Calculated properties

Task: estimate the r²SCAN with HSE06 band edges result for N on S's site in Y3CuGeS7 (P63) (site 2b at 1/3 2/3 0.79) (remark: further charges may be stable).
Answer: trap level E$_t$ − E$_v$ (-1/0) 0.75 eV and trap depth E$_c$ − E$_t$ (-1/0) 2.11 eV

Task: estimate the r²SCAN+rVV10 with HSE06 band edges result for Ba substituting for Cs (BaCs) in orthorhombic cesium rubidium indium phosphide (Cs$_2$RbInP$_2$) (Ibam).
Answer: trap level E$_t$ − E$_v$ (0/+1) 1.53 eV and trap depth E$_c$ − E$_t$ (0/+1) 0.02 eV

Q: What does DD-RSH-CAM give for an interstitial H atom (H$_{\mathrm{i}}$) in wolframite-type ScTaO$_4$ (remark: further charges may be stable)?
A: The trap level E$_t$ − E$_v$ (-1/+1) is 5.64 eV and the trap depth E$_c$ − E$_t$ (-1/+1) is 1.43 eV.

Q: What does DD-RSH-CAM give for O vacancy in MgZnO2 (P3m1) (site 1a at 0 0 0.61) (remark: further charges may be stable)?
A: The trap level E$_t$ − E$_v$ (+1/+2) is 3.39 eV, the trap depth E$_c$ − E$_t$ (+1/+2) is 2.04 eV, the trap level E$_t$ − E$_v$ (0/+1) is 3.43 eV and the trap depth E$_c$ − E$_t$ (0/+1) is 2.00 eV.

Task: estimate the r²SCAN with HSE06 band edges result for a vacant Cd site (VCd) in monoclinic BiCdS$_2$Br (C2/m) (site 2a at 0 0 0) (remark: further charges may be stable).
Answer: trap level E$_t$ − E$_v$ (+2/+4) 0.51 eV, trap depth E$_c$ − E$_t$ (+2/+4) 2.07 eV, trap level E$_t$ − E$_v$ (-2/+2) 0.93 eV and trap depth E$_c$ − E$_t$ (-2/+2) 1.65 eV

Task: estimate the r²SCAN with HSE06 band edges result for Al on Si's site in Bi12SiO20 (I23).
Answer: trap level E$_t$ − E$_v$ (-1/0) 0.44 eV and trap depth E$_c$ − E$_t$ (-1/0) 3.17 eV

Q: What does DFT-r2SCAN give for the N–N complex (N$_{\mathrm{i}}$–N$_{\mathrm{i}}$) in wurtzite GaN (P6$_3$mc)?
A: The trap level E$_t$ − E$_v$ (+1/+2) is 1.29 eV and the trap level E$_t$ − E$_v$ (0/+1) is 1.60 eV.

Q: What does DFT-r2SCAN give for the P–vacancy complex (PSi–VGe) in zincblende SiGe (an ordered alloy) (remark: P_Si–v_Ge(0) can rearrange into a lower defect; P_Si–v_Ge(-1) can rearrange into a lower defect)?
A: The trap level E$_t$ − E$_v$ (-1/0) is 0.23 eV.